Computed values

| Compound | Space group | Case | Theory | Remark | Result |
|---|---|---|---|---|---|
| orthorhombic NaAlF4 (010) covered by cubic CoSi2 (110), lattice match 2 | - | - | r2SCAN+rVV10 with HSE06 band edges | this method failed a lab check: a barrier's change between two metals on one substrate | Ec − EF at the interface 4.30 eV; EF − Ev at the interface 4.99 eV |
| In11Sr3 | Immm, no. 71 | - | r2SCAN meta-GGA | - | imaginary part of the interband dielectric function at 3 eV 13; imaginary part of the interband dielectric function at 5 eV 3.2 |
| TiRh5In4 | P4/mmm | - | r2SCAN meta-GGA | - | Bader volume averaged over Ti sites 9.1 Å³; Bader volume averaged over Rh sites 18.3 Å³; Bader volume averaged over In sites 15.2 Å³ |
| Zr12TiIn3 | P4/mmm | - | r2SCAN meta-GGA | - | imaginary part of the interband dielectric function at 3 eV 14; imaginary part of the interband dielectric function at 5 eV 6.2 |
| FrMn2F6 | Fd-3m | - | r2SCAN+U | - | saturation magnetization 0.70 T; spin polarization at EF 100 % |
| rock-salt PbPo | - | p-type conduction | HSE06+SOC | - | Seebeck coefficient S at T = 600 K and doping concentration 1e+18 cm⁻³ 56 uV/K; Seebeck coefficient S at T = 600 K and doping concentration 1e+19 cm⁻³ 67 uV/K; Seebeck coefficient S at T = 600 K and doping concentration 1e+20 cm⁻³ 122 uV/K; Seebeck coefficient S at T = 600 K and doping concentration 1e+21 cm⁻³ 60 uV/K |
| Y2CaGeO6 | R-3, no. 148 | - | DFT (PBEsol) | - | lowest ω_opt(Γ) (< 0 if imaginary) 157.1 cm^-1 |
| AuMoNbHf | P4/nmm, no. 129 | - | a learned potential, on a structure that the potential relaxed and DFT didn't | - | volume after relaxation with a machine-learning interatomic potential instead of DFT 17.69 Å³/atom; formation energy from a machine-learning potential on its own relaxed structure without DFT relaxation -0.247 eV per atom; MLIP energy above competing phases (MLIP-relaxed structure, no DFT relaxation) 93 meV/atom |
| SnHfMg2N4 | P2/m, no. 10 | - | r2SCAN meta-GGA | - | cell volume per atom 11.2 Å³/atom |
| KAuS | Cmcm | - | r2SCAN+rVV10 | - | vibrational free energy at 50 K 25 meV/atom; vibrational free energy at 100 K 18 meV/atom; vibrational free energy at 200 K -10 meV/atom; vibrational free energy at 298 K -48 meV/atom; vibrational free energy at 600 K -210 meV/atom; vibrational free energy at 1000 K -483 meV/atom |
| Ag5CuPd2 | Pbam, no. 55 | - | r2SCAN meta-GGA | - | Bader volume averaged over Pd sites 17.1 Å³; Bader volume averaged over Cu sites 12.7 Å³; Bader volume averaged over Ag sites 16.1 Å³ |
| beta-RuP4 | P-1, no. 2 | - | rev-vdW-DF2 | - | formation energy from the elements -0.47 eV per atom |